We ran DFT-PBE on TlCs6Te2 (#71) and found that its conventional cell volume is 1160 Å³ and its number of atoms in the cell is 18.

We ran DFT-HSE06 on Cd4MgSe5 (#156) and found that its conventional cell volume is 569.8 Å³ and its number of formula units Z is 2.

We ran DFT-r2SCAN on Mo2AsP2 (Cm) and found that its conventional cell volume is 321.7 Å³ and its number of formula units Z is 4.

We ran SevenNet-l3i5 (machine-learned potential) on PbSb2O6 (#146) and found that its conventional cell volume (hexagonal axes, 27 atoms) is 411.6 Å³.

We ran DFT-r2SCAN on Mg2SiO4 (#122) and found that its conventional cell volume (Z = 4) is 310.8 Å³ and its volume per atom is 11.10 Å³.

We ran DFT-r2SCAN on TiPtEuTe5 (#6) and found that its conventional cell volume (Z = 2) is 482.7 Å³.

We ran DFT-r2SCAN on Ga7ScN8 (#8) and found that its conventional cell volume is 375.7 Å³ and its number of formula units Z is 2.

We ran DFT-PBE on ZrTiSr2O6 (#87) and found that its conventional cell volume is 263.3 Å³ and its number of formula units Z is 2.